According to HSE06 hybrid DFT, triclinic AgScCr₂O₈·2H₂O (P1̄) has a calculated band gap of 2.84 eV.

Experiment gives PdTe (NiAs type, P63/mmc) a band gap of 0 eV (a metal, no gap). At the HSE06 hybrid DFT level, tetragonal PdTe (P4₂/mmc) shows a calculated band gap of 0.00 eV.